Q: What does DFT-r2SCAN give for Sc5TaC4 (C2/m, no. 12)?
A: The volume of the conventional unit cell (20 atoms) is 297.0 Å³.